1. Zn₂YLaAs₂O₂ (P4mm): DFT-r2SCAN CBM effective mass 0.27 m0
2. Al₆NP₅ (Pmm2): DFT-PBEsol (remark: doubtful: the gap is so narrow that the bands may be inverted) CBM effective mass 0.23 m0
3. AmI₂ (americium(II) iodide) (P2₁/c): r²SCAN+rVV10 CBM effective mass 0.77 m0
4. dehydroxylated pyrophyllite (Al2Si4O11) (P-1): HSE06+D3 CBM effective mass 0.51 m0
5. Sr2GdTaO6 (C2/m): DFT-r2SCAN CBM effective mass 0.73 m0
6. KSe2Br4 (P1): r²SCAN+rVV10 CBM effective mass 2.60 m0
7. Mn₃MgSe₄ (Pmn2₁): r²SCAN+rVV10 CBM effective mass 5.50 m0
8. Ag₂Cs₃I₂Br₃ (I4/mmm): r²SCAN+rVV10 CBM effective mass 0.44 m0
9. RaTe₂ (C2/c): DFT-PBEsol CBM effective mass 0.10 m0
10. C₂₈H₂₀N₂O₄ (P-1): r²SCAN+rVV10 CBM effective mass 10.00 m0
11. HfNiCsS₃ (P-1): DFT-r2SCAN CBM effective mass 3.80 m0
12. Zn₄FrP₃ (P4/mmm): DFT-r2SCAN CBM effective mass 0.25 m0
13. HfRb₂F₄Cl₂ (C2/m): DFT-r2SCAN (remark: doubtful: two programs disagree under PBEsol) CBM effective mass 3.92 m0
14. TaRb₂FrTe₄ (I-42m): DFT-r2SCAN CBM effective mass 0.81 m0
15. SnCaSr₄S₆ (C2/m): GLLB-SC (remark: doubtful) CBM effective mass 0.49 m0
16. scheelite-type yttrium orthovanadate (I4₁/a), uniaxially strained by -3% along [001]: DFT-r2SCAN (remark: doubtful) CBM effective mass 3.28 m0
17. InMnFrF₆ (Imma): r²SCAN+U CBM effective mass 0.55 m0
18. CdSbTe₂Cl (C2/m): r²SCAN+D3(BJ)-ATM CBM effective mass 0.21 m0
19. ZrSi₃C₄ (R3m): mBEEF CBM effective mass 0.60 m0
20. AuRbI₂ (R-3m): r²SCAN+rVV10 CBM effective mass 0.55 m0
21. C12H8N6 (P21/c): r²SCAN+rVV10 CBM effective mass 4.20 m0
22. NaCdF3 (R3c): DFT-r2SCAN CBM effective mass 0.52 m0
23. P₂NHF₄ (P2₁/c): r²SCAN+rVV10 CBM effective mass 2.30 m0
24. Cd₂CP₂O₆Cl₂·5H₂O (P-1): r²SCAN+rVV10 CBM effective mass 0.97 m0